Calculated properties

Task: estimate the PBEsol on HSE06 bands + spin-orbit coupling result for electrons in the conduction band of chalcopyrite CuBSe2.
Answer: conductivity mass at 300 K (a) 0.35 m_e and conductivity mass at 300 K (c) 0.63 m_e

Q: What does PBEsol on HSE06 bands give for electrons in the conduction band of InAlN2 (Pmc2_1, orthorhombic)?
A: The conductivity mass at 300 K (a) is 0.22 m_e, the conductivity mass at 300 K (b) is 0.24 m_e and the conductivity mass at 300 K (c) is 0.22 m_e.